According to DFT (r2SCAN), AlHf2Ta [P4/mmm] has a Hf 5d partial density of states at the Fermi level per eV per Hf atom of 0.77, a Ta 5d partial density of states at the Fermi level per eV per Ta atom of 1.35 and an Al 3p partial density of states at the Fermi level per eV per Al atom of 0.43. According to DFT (r2SCAN), Er5Ni2Te2 [Cmcm] has an Er 5d partial density of states at the Fermi level per eV per Er atom of 1.01, a Ni 3d partial density of states at the Fermi level per eV per Ni atom of 0.37, a Te 5s partial density of states at the Fermi level per eV per Te atom of 0.011 and a Te 5p partial density of states at the Fermi level per eV per Te atom of 0.11.